Simulation summary

Calculations on CaZr2Zn6 in P6/mmm with DFT-r2SCAN yield a shear modulus of 57.5 GPa, a Young's modulus of 142 GPa, a Poisson ratio of 0.23, a density of 6.34 g/cm³, a hydrostatic bulk modulus of 87.3 GPa and a universal anisotropy index of 0.29.

Calculations on KCrSnS4 in Pm with DFT-r2SCAN yield a magnetic moment of 0.0 μB per atom.

With DD-r2SCANH, we obtain for KErW₂O₈ (potassium erbium tungstate) in C2/c, #15 (remark: 4f levels left out) an excess of the least direct gap over the band gap by DD-r2SCANH of 0.02 eV.

With DFT-HSE06, we obtain for MgScCu₂ in Immm, #71 a calculated band gap of 0.0 eV.